First-principles data

We ran DFT-PBEsol on ZnIn₂SnO₆ in R3 and found that its cell volume (hexagonal axes) is 361.6 Å³ and its number of atoms in the cell is 30.

When ZrTi₂AlB in P4/mmm is calculated with MS-B86bl, the cell volume (5 atoms) is 85.17 Å³.

We ran hybrid DFT (HSE06) on K₂Hf(BO₃)₂ in R3̄m and found that its cell volume (hexagonal axes, 33 atoms) is 428.3 Å³.

When Lu₂NiRhO₆ in P2₁/c is calculated with r2SCAN+U, the cell volume (Z = 2) is 218.0 Å³ and the volume per atom is 10.90 Å³.

We ran SCAN on ZrPdGe in P6̄m2 and found that its cell volume is 50.96 Å³, its number of formula units Z is 1 and its volume per atom is 16.99 Å³.

We ran DFT (r2SCAN) on Pt₃B₂ in Imma and found that its cell volume is 253.9 Å³ and its number of formula units Z is 4.

We ran r2SCAN+rVV10 on ReFeCoGe in F-43m and found that its cell volume (16 atoms) is 197.7 Å³.

When Cs₂MnS₂ in Ibam is calculated with MACE-MPA-0 (machine-learned potential), the cell volume (Z = 4) is 683.3 Å³.